DFT results

compound, theory, volume of the conventional unit cell [Å³], number of atoms in the cell
antiperovskite Na3OCl, DFT-r2SCAN, 88.57, 5